Simulation summary

According to TASK, rhombohedral ordered In$_{0.25}$Al$_{0.75}$N (R3m, No. 160) (+3.6% biaxial strain in the (0001) plane) has a calculated band gap of 2.5 eV.
According to HSE, Dy2V2O7 (Fd-3m) (remark: 4f levels left out) has a calculated band gap of 2.0 eV.
According to HSE, Cm(OH)2F (P21/m) has a calculated band gap of 5.5 eV.
According to HSE, α-diplatinum silicide (+3.6% biaxial strain in the (100) plane) has a calculated band gap of 0.0 eV.
At the HSE12 level, the (11$\bar{2}$0) surface plane of rhombohedral ordered Mg$_{0.5}$Cd$_{0.5}$Te (R3m, No. 160) (6.9 Å film) shows a calculated band gap of 3.0 eV.
In experiments on SnS (Pnma), the band gap is 1.07 eV. At the HSE level, orthorhombic tin monosulfide (Pnma, No. 62) shows a calculated band gap of 1.4 eV.
At the HSE level, tetragonal NaCd$_2$AlS$_4$ (I$\bar{4}$2m, No. 121) shows a calculated band gap of 3.1 eV.
At the HSE level, monoclinic chloroaniline (P2$_1$/c, No. 14) shows a calculated band gap of 5.2 eV.
According to r²SCAN, cubic double perovskite Ba$_2$YIrO$_6$ has a calculated band gap of 0.0 eV.
According to HSE, monoclinic K$_2$PaSb$_2$Se$_6$ (C2/m, No. 12) has a calculated band gap of 2.1 eV.
At the HSE level, monoclinic Na$_2$CeNpTe$_4$ (P2/m, No. 10) shows a calculated band gap of 1.5 eV.
At the HSE level, orthorhombic TiAuGa (Cmcm, No. 63) shows a calculated band gap of 0.0 eV.
At the AM05 level, Ba2CoCuN2 (Pmmm) shows a calculated band gap of 0.0 eV.
At the r²SCAN level, tetragonal HfTaIr$_2$ (P4/mmm, No. 123) shows a calculated band gap of 0.0 eV.
According to HSE, BeGeP2 (I-42d) has a calculated band gap of 1.6 eV.
According to HSE, hexagonal Mg$_2$NiAl (P6$_3$/mmc, No. 194) has a calculated band gap of 0.0 eV.
At the HSE level, tetragonal Ti$_3$Mo$_2$Ni (P4/mmm, No. 123) shows a calculated band gap of 0.0 eV.
In experiments on Na2Ti3O7 (P21/m), the optical gap is 3.7 eV (pristine, undoped, UV-vis diffuse reflectance). According to PBE0, monoclinic sodium trititanate (P2$_1$/m, No. 11) has a calculated band gap of 5.7 eV.
At the HSE06+D3 level, C3H12InN (R3m) (at 3 GPa) shows a calculated band gap of 6.0 eV.
According to r²SCAN, orthorhombic Rb$_2$TeOF$_4$ (Cmcm, No. 63) has a calculated band gap of 5.6 eV.
At the r²SCAN level, GaAlN2 (I-42d) shows a calculated band gap of 3.4 eV.
At the HSE level, monoclinic ordered Sc$_{0.5}$Ga$_{0.25}$Al$_{0.25}$N (P2/m, No. 10) shows a calculated band gap of 2.3 eV.
According to HISS, monoclinic YVOSe$_2$ (C2/m, No. 12) (at 5 GPa) (remark: doubtful) has a calculated band gap of 0.6 eV.
According to HSE, monoclinic C$_{12}$H$_{13}$Cl$_3$O (P2$_1$, No. 4) has a calculated band gap of 4.3 eV.
At the HSE level, cubic KYRuH$_6$ (F$\bar{4}$3m, No. 216) shows a calculated band gap of 3.7 eV.
At the r²SCAN level, orthorhombic YSc$_2$Cu (Immm, No. 71) shows a calculated band gap of 0.0 eV.
At the r2SCAN+D3(BJ) level, trigonal HfTi$_2$S$_6$ (P$\bar{3}$1m, No. 162) (-1% biaxial strain in the (0001) plane) shows a calculated band gap of 0.4 eV.
According to HSE, monoclinic ordered Cs$_{0.5}$Rb$_{0.5}$IO$_3$ (Pm, No. 6) has a calculated band gap of 4.1 eV.
According to r²SCAN, K3Y(AsO4)2 (P-3m1) has a calculated band gap of 4.8 eV.
According to HSE, monoclinic ordered Rb$_{1.5}$Na$_{0.5}$AgBi (Pm, No. 6) has a calculated band gap of 1.1 eV.
In the lab, unstrained PbO2 (β, P42/mnm) shows an optical gap of 1.7 eV. According to HSE, orthorhombic lead dioxide (Pnma, No. 62) (+1% uniaxial strain along [010]) (remark: doubtful) has a calculated band gap of 0.4 eV.
According to HSE, KAu2F7 (C2/c) has a calculated band gap of 4.1 eV.